According to DFT-r2SCAN, CaCuP (P63/mmc) has a cell volume of 109.6 Å³, a number of formula units Z of 2 and a volume per atom of 18.26 Å³.
According to DFT-PBE, ZrSnO4 (P-4m2) has a cell volume of 70.34 Å³ and a number of atoms in the cell of 6.
At the DFT-r2SCAN level, antifluorite K2Se shows a cell volume (Z = 4) of 453.9 Å³.
According to DFT-r2SCAN, LiBaMg (P4122) has a cell volume (12 atoms) of 419.4 Å³.
According to r2SCAN+rVV10, orthorhombic CaVO3 (Pnma) has a cell volume (Z = 4) of 209.8 Å³.
According to AM05, Zr6CuSn (Pm-3) has a cell volume of 163.8 Å³ and a number of formula units Z of 1.
According to vdW-DF3-opt2, CuTa2Te4 (Pm) has a cell volume (Z = 1) of 169.4 Å³ and a volume per atom of 24.20 Å³.
According to DFT-r2SCAN, Pb2CdSeTe2 (I4mm) has a cell volume of 370.9 Å³, a number of formula units Z of 2 and a volume per atom of 30.91 Å³.
At the DFT-r2SCAN level, CdSc3O (Pm-3m) shows a cell volume of 86.68 Å³, a number of atoms in the cell of 5 and a volume per atom of 17.34 Å³.
At the DFT-HSE06 level, Na2CdZrO4 (I-4) shows a cell volume of 259.9 Å³ and a number of atoms in the cell of 16.
According to DFT-r2SCAN, Y2Fe4RhB4 (Fmmm) has a cell volume of 533.7 Å³ and a number of atoms in the cell of 44.
According to DFT-r2SCAN, In4SnSb2Se (Fmm2) has a cell volume (Z = 4) of 1096 Å³.
According to DFT-r2SCAN, Si6B7P7H36 (R3m) has a cell volume (hexagonal axes, Z = 3) of 2686 Å³ and a volume per atom of 15.99 Å³.
At the PET-OMAD-S (machine-learned potential) level, PdAu4 (Immm) shows a cell volume of 164.0 Å³ and a number of atoms in the cell of 10.
According to DFT-PBEsol, Pb2MnNSb (P4/mmm) (remark: not the ground state) has a cell volume (Z = 1) of 110.3 Å³.
According to DFT-r2SCAN, PdCuSn (P4/nmm) has a cell volume (6 atoms) of 100.5 Å³.